Simulation summary

DyPdAs [Pnma] by DFT-r2SCAN → DOS at the Fermi level 0.015 per eV per atom
YZr<sub>2</sub>As<sub>3</sub> [Immm] by DFT-r2SCAN → mean imaginary dielectric constant ε₂ due to interband transitions at wavelengths of 800 to 2500 nm 14
Y<sub>3</sub>Ga<sub>7</sub>Al<sub>2</sub> [Cmmm] by DFT-r2SCAN → imaginary part of the interband dielectric function at 3 eV 18, imaginary part of the interband dielectric function at 5 eV 6.6
NbSeBr<sub>3</sub> [P2/c] by r2SCAN and r2SCAN+rVV10 → static relative permittivity 7
RbAgI<sub>2</sub> [Cmcm] by r2SCAN+rVV10 → rubidium electric field gradient (V<sub>zz</sub>) -1.26 ×10²¹ V/m², EFG asymmetry parameter η at the Rb site 0.81, Rb quadrupolar coupling constant C<sub>Q</sub> (absolute value) 4.06 MHz, highest nuclear quadrupole resonance frequency of rubidium 2.24 MHz, silver electric field gradient (V<sub>zz</sub>) 3.26 ×10²¹ V/m², EFG asymmetry parameter η at the Ag site 0.88
MgPo(BO<sub>3</sub>)<sub>2</sub> [R-3] by r2SCAN shifted to the HSE06 gap with spin–orbit coupling → photon energy hν at the 1 per micron onset of direct absorption 3.99 eV, calculated onset–gap separation (E<sub>onset</sub> − E<sub>gap</sub>) 0.13 eV, photon energy hν at the 10 per micron onset of direct absorption 3.99 eV, optical absorption coefficient for vertical transitions at a wavelength of 589 nm 0.00 per μm, limiting efficiency of a 0.5-micrometre-thick solar cell based on the direct absorption spectrum 0.0 %
Tl<sub>3</sub>Cu<sub>3</sub>Ta<sub>2</sub>S<sub>8</sub> [C2], titanium dopant on a tantalum site by DFT-HSE06 (remark: further charges may be stable) → acceptor level (0/-) above E<sub>v</sub> 0.14 eV, acceptor level (0/-) below E<sub>c</sub> 2.48 eV
C6H5O3N [P21] by r2SCAN+rVV10 → E<sub>hull</sub> 210 meV per atom, cohesion energy 5.19 eV atom⁻¹, mass per unit volume 1.69 g/cm3
Mg<sub>4</sub>PdAl [I422] by DFT-r2SCAN → Pd quadrupolar coupling constant C<sub>Q</sub> (absolute value) 56.7 MHz, highest nuclear quadrupole resonance frequency of palladium 17.0 MHz, aluminum electric field gradient (V<sub>zz</sub>) -2.21 ×10²¹ V/m², EFG asymmetry parameter η at the Al site 0.00, Al quadrupolar coupling constant C<sub>Q</sub> (absolute value) 7.84 MHz, highest nuclear quadrupole resonance frequency of aluminum 2.35 MHz
CrPdP [P-62m] by DFT-r2SCAN → logarithmic volume derivative of the magnetic moment 0.72, bulk modulus B 150 GPa
ordered Cd<sub>0.125</sub>Zn<sub>0.875</sub>Se [F-43m] by DFT-r2SCAN → single-axis r.m.s. amplitude of vibration of Zn at 0 K 4.9 pm, single-axis r.m.s. amplitude of vibration of Zn at room temperature 11.4 pm, single-axis r.m.s. amplitude of vibration of Se at 0 K 4.2 pm, single-axis r.m.s. amplitude of vibration of Se at room temperature 9.8 pm, single-axis r.m.s. amplitude of vibration of Cd at 0 K 4.5 pm, single-axis r.m.s. amplitude of vibration of Cd at room temperature 12.4 pm
TlGaUCl6 [P-31c] by r2SCAN+U → Tl 6s electron count per atom (filled states) 2.0, Tl 6s-band center vs. VBM (occupied states) -3.94 eV, Tl 6p electron count per atom (filled states) 0.6, Ga 4s electron count per atom (filled states) 2.0, Ga 4s-band center vs. VBM (occupied states) -2.79 eV, Ga 4p electron count per atom (filled states) 0.8
ordered Ba<sub>0.5</sub>Ca<sub>0.5</sub>F [R-3m], -0.8% uniaxial strain along [11-20] by DFT-PBEsol → elastic strain energy 0.231 meV per atom, uniaxial stress (tension positive) -0.346 GPa
LaIn<sub>5</sub> [Immm] by DFT-r2SCAN → unscreened free-carrier plasma energy ħω_p 5.55 eV, minimum unscreened plasma energy over polarizations 5.45 eV, lowest plasmon excitation energy 11.62 eV, −ε′/ε″ (633 nm) 0.84, solar absorptance of an opaque sample 25 %, luminous transmittance of a 10 nm thick film 16 %
La<sub>6</sub>SbAs<sub>3</sub>Se<sub>2</sub> [C2] by DFT-PBEsol (remark: without LO-TO splitting) → ω<sub>max</sub>(Γ) 179 1/cm
ordered Ga<sub>0.25</sub>Al<sub>0.75</sub>Sb [P-43m] by r2SCAN+rVV10 → electron effective mass 0.14 m₀